DFT results

Crystal	Space group	Theory	In quadrupolar coupling magnitude [MHz]	Highest NQR transition frequency for In [MHz]
MgIn2	Immm	DFT (r2SCAN)	52.7	8.04